Calculated properties

Li2O4SiSr in Ama2, no. 40 by r2SCAN+U ΔSCF, scaled to measurement -> estimated lowest 4f→5d absorption energy of Ce³⁺ 3.50 eV
CuMgY in P-62m, no. 189, Lu incorporated on the Y sublattice, 11.1% Lu doping by DFT-r2SCAN -> a 7.433 angstrom, length of lattice vector c 3.983 angstrom, average bond length at the dopant site (11 nearest neighbors) 3.148 angstrom, ΔV/V (per-atom volumes) -0.649 %